Computed values

Within PET-OMat-S (machine-learned potential), Zn3BeS4 (P-43m) is found to have a min. optical phonon freq. at Γ (imag. as negative) of 94.08 cm-1, a κ_l,avg (300 K) of 15.53 W/(m·K) and an isotropic average of the lattice thermal conductivity tensor at 300 K in the absence of isotopic disorder of 16.82 W/(m·K).